hybrid DFT (HSE06) predicts that a defect pair of N substituting for O and a Cu interstitial in quartz (SiO2) (space group P3221) (remark: the host may rearrange around N_O–Cu_i(-2); shallow levels aren't counted) has a lowest stable charge of -2 e.

hybrid DFT (HSE06) predicts that a defect pair of Al substituting for Zr and Si substituting for Hf in hafnium zirconium oxide HfZrO4 (space group Pc) (ordered arrangement of the alloy atoms) (remark: some electrons of Al_Zr–Si_Hf(-3) may be the host's own; shallow levels aren't counted) has a lowest stable charge of -3 e.

hybrid DFT (HSE06) gives a defect pair of a Ti vacancy and a H interstitial in rutile (TiO2) (remark: sensitive to the host's soft mode; shallow levels aren't counted) a lowest stable charge of -3 e.

hybrid DFT (HSE06) gives La on Hf's site in monoclinic HfO2 (space group P21/c) (remark: shallow levels aren't counted) a lowest stable charge of -1 e.

hybrid DFT (HSE06) gives a Zr vacancy in monoclinic ZrO2 (remark: v_Zr can rearrange into a lower defect; shallow levels aren't counted) a lowest stable charge of -4 e.

hybrid DFT (HSE06) predicts that a defect pair of Mg substituting for Cu and an O vacancy in copper oxide Cu2O (space group Pn-3m) (remark: shallow levels aren't counted) has a lowest stable charge of -1 e.

hybrid DFT (HSE06) predicts that a defect pair of F substituting for O and an O self-interstitial in sapphire (Al2O3) (remark: F_O–O_i(-1) has rearranged away from the named sites; shallow levels aren't counted) has a lowest stable charge of -1 e.

hybrid DFT (HSE06) gives a defect pair of a Sn vacancy and a H interstitial in rutile SnO2 (remark: v_Sn–H_i can rearrange into a lower defect; shallow levels aren't counted) a lowest stable charge of -3 e.